## hexagonal Ta3YSe6 in P6322
r²SCAN results
formation energy per atom: -1.2 eV/atom